Computed values

DFT-r2SCAN run on columbite MgNb₂O₆(110) surface, top layer O, then O and MgNb finished: outward relaxation of surface O atoms relative to the slab center = 0.05 Å
DFT-r2SCAN run on Sr₉Cu₂Zn₄O₁₄(001) surface [C2/m, #12], top layer Zn, then O finished: outward relaxation of surface Zn atoms relative to the slab center = -0.12 Å
DFT-r2SCAN run on ordered TiGe₀.₂₅Si₀.₇₅(014) surface [P2₁/m, #11], top layer GeSi₃, then 4 Ti finished: outward relaxation of surface Ge atoms relative to the slab center = 0.18 Å, outward relaxation of surface Si atoms relative to the slab center = 0.10 Å
DFT-r2SCAN run on Sr3Ga2P4 [C2/c], (110) surface, ending in Sr over P finished: outward relaxation of surface Sr atoms relative to the slab center = -0.20 Å
DFT-r2SCAN run on Ca₂Ir₃O₈(0001) surface [R3̄m, #166], top layer Ca, then 3 O finished: outward relaxation of surface Ca atoms relative to the slab center = -0.49 Å
r2SCAN+rVV10 run on MgHg₂Te₃(100) surface [Cmc2₁, #36], top layer HgTe, then MgTe finished: outward relaxation of surface Te atoms relative to the slab center = 0.19 Å, outward relaxation of surface Hg atoms relative to the slab center = -0.62 Å
DFT-r2SCAN run on tetragonal Lu₂Ge₂O₇(101) surface, top layer O, then O finished: outward relaxation of surface O atoms relative to the slab center = -0.04 Å
r2SCAN+rVV10 run on 1T-CoTe₂(0001) surface, top layer Te, then Co finished: outward relaxation of surface Te atoms relative to the slab center = 0.04 Å
r2SCAN+rVV10 run on Ta2CSe2 [P-3m1], (0001) surface, ending in Se over Ta finished: outward relaxation of surface Se atoms relative to the slab center = 0.00 Å
DFT-r2SCAN run on InRu2O6 [P-3m1], (0001) surface, ending in In over 3 O finished: outward relaxation of surface In atoms relative to the slab center = 0.11 Å
DFT-r2SCAN run on Co₂C(101) surface [Pnnm, #58], top layer Co, then C finished: outward relaxation of surface Co atoms relative to the slab center = -0.26 Å
DFT-r2SCAN run on CdSiAs₂(001) surface [P4̄m2, #115], top layer half a plane of Cd, then As finished: outward relaxation of surface Cd atoms relative to the slab center = -1.00 Å
DFT-r2SCAN run on IrCuAl₂(001) surface [Cmme, #67], top layer half a plane of Cu, then Al finished: outward relaxation of surface Cu atoms relative to the slab center = -0.25 Å
r2SCAN+U run on post-perovskite Fe2O3 [Cmcm], (001) surface, ending in half a plane of FeO over O finished: outward relaxation of surface Fe atoms relative to the slab center = -0.52 Å, outward relaxation of surface O atoms relative to the slab center = -0.04 Å
DFT-r2SCAN run on Sc₃PtSi₃(100) surface [Pnma, #62], top layer Sc, then PtSi finished: outward relaxation of surface Sc atoms relative to the slab center = 0.03 Å
DFT-r2SCAN run on SrMgGe [Pnma], (001) surface, ending in Sr over Ge finished: outward relaxation of surface Sr atoms relative to the slab center = 0.09 Å
r2SCAN+U run on 2H-AgFeO2 [P63/mmc], (10-10) surface, ending in AgO2 over 2 Fe finished: outward relaxation of surface O atoms relative to the slab center = -0.07 Å, outward relaxation of surface Ag atoms relative to the slab center = -0.04 Å
r2SCAN+U run on AgCoF₃(101̄4) surface [R3̄c, #167], top layer F, then AgCoF finished: outward relaxation of surface F atoms relative to the slab center = -0.31 Å
DFT-r2SCAN run on La₂YMg₆(112̄0) surface [P6/mmm, #191], top layer Mg (out of 3 Mg), then 2 Mg (out of 3 Mg) and La₂Y finished: outward relaxation of surface Mg atoms relative to the slab center = -0.26 Å
r2SCAN+rVV10 run on C₁₆H₁₀AgClN₂O₄(010) surface [Pc, #7], top layer O, then 2 H (out of C₂H₂N₂), 2 C (out of C₂H), ClO (out of C₂H₂ClO), C₂H₂O₂, C₂H₂ (out of C₂H₂ClO), H (out of C₂H), H, AgC₂, 2 C, C₂N₂ (out of C₂H₂N₂) and CH₂ finished: outward relaxation of surface O atoms relative to the slab center = 0.18 Å
DFT-r2SCAN run on Ag₂NiRhO₄(111̄) surface [P2/m, #10], top layer 2 O, then Ag₂NiRh finished: outward relaxation of surface O atoms relative to the slab center = -0.11 Å
r2SCAN+rVV10 run on Sn(SCN)F(010) surface [Pnma, #62], top layer half a plane of Sn(SCN)F, then Sn(SCN)F finished: outward relaxation of surface Sn atoms relative to the slab center = -0.17 Å, outward relaxation of surface C atoms relative to the slab center = -0.24 Å, outward relaxation of surface N atoms relative to the slab center = -0.42 Å, outward relaxation of surface S atoms relative to the slab center = -0.03 Å, outward relaxation of surface F atoms relative to the slab center = -0.01 Å
DFT-r2SCAN run on graţianite (Bi₂MnS₄), (312̄)-oriented surface, top layer S, then Bi, S and BiS₂ finished: outward relaxation of surface S atoms relative to the slab center = 0.05 Å
DFT-r2SCAN run on BaYPt2Zn2 [P-3m1], (10-11) surface, ending in half a plane of Y over Pt finished: outward relaxation of surface Y atoms relative to the slab center = -0.37 Å